## Cs3AgAl4O8 in P-1
a fit to the RPA's screening (on r²SCAN's bands) results
screening wavenumber: 1.28 Å⁻¹

## HfO2(111) (Fm-3m) covered by NiB(010) (Cmcm)
r²SCAN+rVV10 results
minimum interfacial distance: 2.04 Å
interface dipole potential step ΔV: 0.62 eV

## LiAlS2 in Pna21, (011) surface
r²SCAN+rVV10 results
γ_surf: 0.77 J/m^2

## LaScO2Se in Cmcm
HSE06 results
calculated electronic band gap: 3.12 eV

## CaTl2SnSe4 in I-42m
BEEF-vdW results
C44: -0.10 GPa

## Ga4TeSe3 in Cm, +1.6% [010] uniaxial strain
rev-vdW-DF2 results
V/N: 26.8 A^3/atom

## Cu2FeSbO6 in P1
r²SCAN+U results
Curie–Weiss temperature: -62 K

## Bi3MgO6 in R-3
r2SCAN results
energy width of the hyperbolic regime: 0.00 eV
chroma C*: 6
lightness L*: 45
CIELAB red–green component: 3
CIE b*: -5
minimum plasma energy over polarizations: 0.33 eV

## Hf2CrNi in P4/mmm
r2SCAN results
ε″ (interband, 0.5 eV): 51
ε″ (interband, 0.75 eV): 39
ε″ (interband, 1 eV): 32
ε″ (interband, 1.25 eV): 28
ε″ (interband, 1.5 eV): 27
ε″ (interband, 2 eV): 18

## Rb2Ag2GeSe4 in Fddd
r²SCAN+rVV10 results
effective electron mass in the c direction: 0.22 m_0
electron effective mass along [010]: 0.26 m_0
m_e* along a: 0.35 m_0

## La2Rh5InB2 in P4/mbm
r2SCAN results
unscreened plasma frequency: 4.17 eV
RMS Fermi velocity: 5.34 ×10⁵ m/s
interconnect figure of merit ρλ: 15.8 ×10⁻¹⁶ Ω m²
minimum plasma frequency: 3.69 eV
maximum plasma frequency: 4.99 eV
figure of merit ρλ along the optimal transport axis: 10.1 ×10⁻¹⁶ Ω m²

## Hf5Ge3 in P63/mcm, La substituting for Hf (8-fold site), 1 in 20
r²SCAN+D3(BJ)-ATM+SOC results
near-Fermi-level density of states (DOS, window half-width ≈ 0.4 eV): 0.502 states/eV per atom

## BaDy2NiO5 in Immm
r²SCAN+U results
remark: 4f levels left out
distance to the convex hull: 5 meV/atom
density: 8.12 g/cm^3
net magnetic moment excluding 4f moments: 0.00 μB per formula unit

## Ba2BiSbS5 in Cmc21
r²SCAN + spin-orbit coupling results
remark: The undoped crystal's own electrons and holes change the coefficient by 10 μV/K or more up to 10²⁰ per cm³ at 300 K, up to 10²⁰ at 600 K and up to 10²⁰ at 900 K, and the second set's often at heavier doping and lower temperature too. Those values hang on the gap, and on giving electrons and holes the same relaxation time. r2SCAN can close a real gap. HSE06 gives these bands a gap of 0.22 eV
undoped electrical conductivity over relaxation time at room temperature: 1.5 ×10¹⁸ per Ω m s
undoped electrical conductivity over relaxation time at 600 K: 3.6 ×10¹⁸ per Ω m s
undoped electrical conductivity over relaxation time at 900 K: 6.1 ×10¹⁸ per Ω m s

## LiEuYSe3 in C2/m
r2SCAN results
d_NN(Li–Se): 2.59 Å
d_NN(Y–Se): 2.83 Å
d_NN(Eu–Se): 3.07 Å

## (010)-oriented HgC4F6 surface in P-1
r²SCAN+rVV10 results
γ_surf: 0.14 J/m^2

## FrCdCl3 in Pm-3m, Zn substituting for Cd, 1 in 8
r²SCAN+rVV10 results
substitutional energy: 0.33 eV

## perovskite SmRhO3, at T = 300 K
r2SCAN results
lattice contribution to the thermal conductivity parallel to a: 8.7 W/m-K
lattice thermal conductivity along the b axis: 6.6 W/m-K
phonon thermal conductivity parallel to c: 7.0 W/m-K

## Ru2O2F3 in C2/c
r2SCAN results
bulk modulus B: 124 GPa

## WMoNi4 in Pmmm
r2SCAN results
ε″ (interband, 3 eV): 28
ε″ (interband, 5 eV): 11

## La3SbO7 in Cmcm
r2SCAN results
remark: without LO-TO splitting
highest optical phonon frequency at Γ: 724 1/cm

## CsV3[BP2O8(OH)2]2·2H2O in C2/m
r²SCAN+U results
spontaneous magnetization: 0.17 T

## CuZnSe2 in R3m
r2SCAN results
remark: metallic, and in good metals electrons carry most of the heat
B/G: 3.14
longitudinal sound velocity: 4.22 km s⁻¹
transverse sound velocity: 1.99 km s⁻¹
mean sound speed: 2.24 km s⁻¹
θ_Debye: 241 K
lower limit of lattice thermal conductivity: 0.59 W/m-K

## V2Pt9Al in P4/mmm
r2SCAN results
density of electronic states at ε_F: 0.61 per eV per atom

## HfZrSe3Te in Pm
rev-vdW-DF2 results
heat of formation: -1.23 eV per atom

## Ag3Zn12Ga in P4/mmm
r2SCAN results
per-atom electron population of the occupied Ag(4d) states: 9.8
normalized first moment of the occupied Ag 4d projected density of states about E_F: -5.72 eV
per-atom electron population of the occupied Zn(3d) states: 10
normalized first moment of the occupied Zn 3d projected density of states about E_F: -7.95 eV
per-atom electron population of the occupied Ga(4s) states: 1.7
normalized first moment of the occupied Ga 4s projected density of states about E_F: -6.59 eV

## ZrTaSb in Pnma, (210) surface
r2SCAN results
electron work function: 4.10 eV

## FrGdO2 in P63/mmc
r2SCAN results
zz component of the Fr electric-field-gradient tensor in its principal axis system: -53.0 ×10²¹ V/m²
(V_xx − V_yy)/V_zz at the Fr site: 0.00
zz component of the Gd electric-field-gradient tensor in its principal axis system: 22.7 ×10²¹ V/m²
(V_xx − V_yy)/V_zz at the Gd site: 0.00
size of the Gd NMR quadrupolar coupling C_Q: 697 MHz
frequency of the uppermost Gd NQR line: 349 MHz

## La2ZnGa3Al4 in P-4m2
r2SCAN results
heat of formation: -0.51 eV per atom

## CoGe in Pnma
r2SCAN results
G: 99.4 GPa
Young's modulus E: 244 GPa
Poisson's ratio σ: 0.23
density: 8.37 g/cm^3
modulus of hydrostatic compression: 147 GPa
universal elastic anisotropy (A_U): 0.59
expt.: CoGe (Ni3Sn4 type, C2/m): density = 8.24 g/cm³ (pycnometric)

## W2NiB2 in Immm
r²SCAN + spin-orbit coupling results
remark: The undoped crystal's own electrons and holes change the coefficient by 10 μV/K or more up to 10²¹ per cm³ at 300 K, up to 10²¹ at 600 K and up to 10²¹ at 900 K, and the second set's often at heavier doping and lower temperature too. Those values hang on the overlap, and on giving electrons and holes the same relaxation time. r2SCAN can close a real gap. HSE06 gives these bands no gap
Seebeck coefficient S (undoped, DOS scattering, 300 K): -8 uV/K
Seebeck coefficient S (undoped, DOS scattering, 600 K): -3 uV/K
Seebeck coefficient S (undoped, DOS scattering, 900 K): 1 uV/K

## Ga4AlSb5 in R3m
r²SCAN+rVV10 shifted to the HSE06 gap results
ordinary-ray index of refraction at a wavelength of 589 nm: 4.58
refractive index along the c axis at 589 nm: 4.63